{"formula": "CaNb2O4 (100) on AlGaAs2 (100) [zincblende (110)]", "xc": "r2SCAN+rVV10", "shortest distance across the interface [angstrom]": 2.62}
{"formula": "Fr2LiMoF6", "sg": "Fm-3m", "xc": "r2SCAN+U", "Mo 4d electron count per atom (filled states)": 3.9, "occupied Mo 4d band center relative to the valence band maximum [eV]": -2.27, "F 2p electron count per atom (filled states)": 5.7, "occupied F 2p band center relative to the valence band maximum [eV]": -3.67}
{"formula": "Ni8N", "sg": "Fm-3m", "xc": "MACE-MPA-0 (machine-learned potential)", "remark": "without LO-TO splitting", "highest phonon wavenumber at q = 0 (without LO–TO splitting) [cm-1]": 574}
{"formula": "platinum sesquisulfide", "sg": "R-3m", "xc": "r2SCAN+rVV10", "N_5d(E_F) of Pt in states/(eV·Pt atom)": 0.17, "N_3p(E_F) of S in states/(eV·S atom)": 0.20}
{"formula": "Nb6CoSn2", "sg": "P-62m", "xc": "r²SCAN", "principal component of the electric field gradient at the cobalt site [×10²¹ V/m²]": 0.59, "electric field gradient asymmetry η at the cobalt nucleus": 0.00, "Co quadrupolar coupling constant C_Q (absolute value) [MHz]": 6.03, "highest zero-field quadrupole resonance frequency of the Co nuclei [MHz]": 1.29, "principal component of the electric field gradient at the tin site [×10²¹ V/m²]": 11.4, "electric field gradient asymmetry η at the tin nucleus": 0.00}
{"formula": "Fe2TiSi", "sg": "P4/mmm", "xc": "r²SCAN", "Drude plasma frequency [eV]": 0.70, "root-mean-square Fermi velocity [×10⁵ m/s]": 2.07, "ρ·λ [×10⁻¹⁶ Ω m²]": 300, "minimum unscreened plasma frequency [eV]": 0.68, "maximum Drude plasma frequency [eV]": 0.71, "electrical resistivity times electron mean free path (ρ·λ) for transport along the best axis [×10⁻¹⁶ Ω m²]": 216}
{"formula": "TiN (100) on CrSi2 (10-10)", "xc": "r2SCAN+rVV10", "shortest distance across the interface [angstrom]": 1.90}
{"formula": "PdNi3S4", "sg": "P-43m", "xc": "SOGGA", "V/N [Å^3/atom]": 15.2}